Simulation summary

As measured, Ge3N4 (Fd-3m) has a density of 6.57 g/cm³ (γ, spinel). At the r²SCAN level, γ-Ge3N4 (space group Fd-3m, No. 227) shows a volumetric mass density of 6.56 g/cc, an energy relative to competing phases of 108 meV/atom and an E_coh per atom of 4.46 eV atom⁻¹.

According to GGA-PBEsol, CaAl2Si2-type BaMg2As2 (space group P-3m1, No. 164) has a volumetric mass density of 4.221 g/cc, an average nearest-neighbor distance ⟨dNN⟩ of 2.823 Å, an a-axis lattice constant of 4.464 Å, a lattice constant c of 7.654 Å and a mean bond length between the As site and its 4 nearest neighbours of 2.704 Å.

At the r²SCAN level, Ca2ZrCu4 (space group R-3m, No. 166) shows a volumetric mass density of 4.56 g/cc, an E_coh per atom of 3.74 eV atom⁻¹ and a density of states at the Fermi level of 0.616 per eV per atom.

According to r²SCAN+rVV10, K4CdP2 (space group R-3m, No. 166) has a volumetric mass density of 2.22 g/cc, an energy relative to competing phases of -46 meV/atom and an E_coh per atom of 2.19 eV atom⁻¹.

At the r²SCAN level, BaTe2O5 (space group P2_1/c, No. 14) shows a volumetric mass density of 5.49 g/cc and an E_coh per atom of 4.25 eV atom⁻¹.

According to r²SCAN+rVV10, BaSnTe2 (space group R-3m, No. 166) has a volumetric mass density of 5.65 g/cc, an energy relative to competing phases of 73 meV/atom and an E_coh per atom of 3.80 eV atom⁻¹.

At the r²SCAN level, Li2Mg2In (space group I4/m) shows a volumetric mass density of 2.99 g/cc and a density of states at the Fermi level of 0.271 per eV per atom.

At the r²SCAN level, Na3CuSn2S6 (space group P6_3, No. 173) shows a volumetric mass density of 3.71 g/cc, an energy relative to competing phases of 50 meV/atom and an E_coh per atom of 3.45 eV atom⁻¹.

According to r²SCAN+rVV10, Cs2NaTcBr6 (space group Fm-3m, No. 225) has a volumetric mass density of 4.54 g/cc, an energy relative to competing phases of 74 meV/atom and an E_coh per atom of 3.24 eV atom⁻¹.

At the r²SCAN level, cubic Cs2AgSbBr6 shows a volumetric mass density of 4.56 g/cc, an energy relative to competing phases of -3 meV/atom and an E_coh per atom of 2.72 eV atom⁻¹.

According to GGA-PBE, BaAu (space group Fm-3m, No. 225) has a volumetric mass density of 7.39 g/cc, an energy relative to competing phases of 28 meV/atom, an E_coh per atom of 3.18 eV atom⁻¹ and a density of states at the Fermi level of 0.66 per eV per atom.

In the lab, HgO (Pnma) shows a density of 11.29 g/cm³ (specific gravity) and a cohesive energy of 401.32 kJ/mol (enthalpy of atomisation at 298 K). At the r²SCAN+rVV10 level, montroydite (HgO) (space group Pnma) shows a volumetric mass density of 11.22 g/cc, an energy relative to competing phases of -417 meV/atom and an E_coh per atom of 2.24 eV atom⁻¹.

At the r²SCAN+rVV10 level, Li2MnBeP2 (space group P4/nmm, No. 129) shows a volumetric mass density of 2.63 g/cc, an energy relative to competing phases of 41 meV/atom and an E_coh per atom of 3.62 eV atom⁻¹.

According to r²SCAN+rVV10, KSbF4 (space group P-42_1m, No. 113) has a volumetric mass density of 3.65 g/cc and an E_coh per atom of 3.97 eV atom⁻¹.

According to r²SCAN, K5Nd2Te3 (space group R-3m, No. 166) has a volumetric mass density of 2.83 g/cc, an energy relative to competing phases of 85 meV/atom and a density of states at the Fermi level of 0.46 per eV per atom.

Experiment gives Na2CrO4 (Cmcm) a density of 2.71 g/cm³ (orthorhombic) and a cohesive energy of 2950.1 kJ/mol (enthalpy of atomisation at 298 K). At the GGA-PBE level, orthorhombic Na2CrO4 (space group Cmcm, No. 63) shows a volumetric mass density of 2.68 g/cc, an energy relative to competing phases of -164 meV/atom and an E_coh per atom of 4.65 eV atom⁻¹.